Simulation summary

Task: estimate the MACE-MPA-0 (machine-learned potential) result for SnSrO3 (Cmcm, no. 63).
Answer: unit-cell volume 275.0 Å³ and number of formula units Z 4

Task: estimate the r²SCAN result for TaZrSiGe (Pmmm, no. 47).
Answer: unit cell volume (4 atoms) 69.54 Å³

Q: What does GGA-PBE give for WTl2O4 (I-42d, no. 122)?
A: The unit-cell volume (28 atoms) is 695.2 Å³.

Task: estimate the rigid-ion Morse (force field) result for ZrGe3O8 (P2/m, no. 10).
Answer: unit-cell volume 122.6 Å³ and number of atoms in the cell 12

Task: estimate the SevenNet-0 (machine-learned potential) result for NbNi (P-6m2).
Answer: unit cell volume 29.42 Å³ and number of formula units Z 1

Q: What does PET-OMat (a learned potential that was trained on PBE), at its own relaxed structure and not DFT's give for CoS2 (Pa-3)?
A: The cell volume is 167.5 Å³, the number of formula units Z is 4 and the volume per atom is 13.96 Å³.

Q: What does r²SCAN give for SnTaSc2Ba4O12 (I4/mmm, no. 139)?
A: The cell volume (Z = 2) is 566.8 Å³.

Q: What does GGA-PBEsol give for Ga6SbBi5 (Pmm2)?
A: The unit cell volume (12 atoms) is 373.7 Å³.

Task: estimate the HSE result for Sc4CB (P2/m, no. 10).
Answer: unit cell volume 115.1 Å³ and number of formula units Z 1

Q: What does r2SCAN+rVV10 give for TiReO5(CN) (Cm)?
A: The unit cell volume is 261.9 Å³ and the number of atoms in the cell is 18.

Q: What does GGA-PBEsol give for InTi2LuC (P4/mmm, no. 123)?
A: The unit cell volume (Z = 1) is 83.45 Å³.

Q: What does r2SCAN+U give for ScCoCu2O5 (P6_3mc, no. 186)?
A: The volume of the unit cell (Z = 2) is 200.7 Å³.

Task: estimate the MS1 result for Zr2CSi (Pmn2_1, no. 31).
Answer: conventional cell volume 131.2 Å³ and number of formula units Z 2

Task: estimate the SevenNet-l3i5 (machine-learned potential) result for Cd2SrGe2 (I4/mmm, no. 139).
Answer: unit cell volume 248.6 Å³ and number of formula units Z 2

Task: estimate the PBE+D3(BJ) result for W2S3Se (P-6m2, no. 187).
Answer: unit cell volume 215.9 Å³ and number of formula units Z 2

Q: What does HSE give for YScIr6B (F-43m)?
A: The conventional cell volume (Z = 4) is 526.3 Å³.

Q: What does HSE give for ZrTlAg3S4 (P-43m, no. 215)?
A: The conventional cell volume is 251.5 Å³ and the number of formula units Z is 1.

Task: estimate the GGA-PBEsol result for Sr2AsH (P4/mmm).
Answer: unit cell volume 102.1 Å³ and number of atoms in the cell 4

Q: What does r²SCAN give for Ir2FeSr2 (Immm, no. 71)?
A: The cell volume V (Z = 2) is 223.4 Å³ and the volume per atom is 22.34 Å³.

Task: estimate the PET-OMat-S (machine-learned potential) result for SnCa (Cmcm, no. 63).
Answer: unit-cell volume 246.4 Å³, number of formula units Z 4 and volume per atom 30.80 Å³

Q: What does SevenNet-l3i5 (machine-learned potential) give for Ga4BaO7 (Pmn2_1, no. 31)?
A: The cell volume V is 362.5 Å³ and the number of formula units Z is 2.

Task: estimate the r²SCAN result for SiGe (P63/mmc).
Answer: cell volume V 71.07 Å³ and number of atoms in the cell 4

Q: What does MACE-MPA-0 (machine-learned potential) give for AgRbC2 (P4/mmm, no. 123)?
A: The unit cell volume (Z = 1) is 108.4 Å³.

Q: What does PET-MAD-S 1.6 (machine-learned potential) give for ordered HgS0.5Te0.5 (R3m, no. 160)?
A: The unit cell volume (hexagonal axes, 12 atoms) is 368.5 Å³.

Task: estimate the r2SCAN+rVV10 result for InAlGa2O6 (Cm).
Answer: volume of the conventional unit cell (20 atoms) 218.9 Å³

Task: estimate the r2SCAN+rVV10 result for BePrN (Cmcm, no. 63).
Answer: unit cell volume 187.7 Å³, number of formula units Z 4 and volume per atom 15.64 Å³

Task: estimate the GGA-PBE result for Sn4Co3Rh3La (P-6m2, no. 187).
Answer: volume of the unit cell (11 atoms) 198.0 Å³ and volume per atom 18.00 Å³

Task: estimate the SG4 result for AlNi4La (Cmmm, no. 65).
Answer: conventional cell volume (12 atoms) 172.5 Å³

Q: What does SevenNet-0 (machine-learned potential) give for InAlCO (P3m1, no. 156)?
A: The unit cell volume (4 atoms) is 58.86 Å³ and the volume per atom is 14.72 Å³.

Task: estimate the GGA-PBEsol result for Bi2Sr4PN (Amm2, no. 38).
Answer: unit cell volume 479.9 Å³ and number of atoms in the cell 16

Q: What does GGA-PBEsol give for ordered Hf0.25Ti0.75Si (Pmc2_1, no. 26)?
A: The conventional cell volume (16 atoms) is 241.7 Å³ and the volume per atom is 15.11 Å³.

Task: estimate the r²SCAN result for alpha-Ga2O3.
Answer: volume of the conventional unit cell (hexagonal axes, Z = 6) 289.2 Å³